GaMn/a-ZrO2 by DFT-r2SCAN (remark: a learned potential made the glass) -> vacuum WF of the gate electrode with the dielectric removed 4.42 eV, unrelaxed work of adhesion 0.833 J m⁻²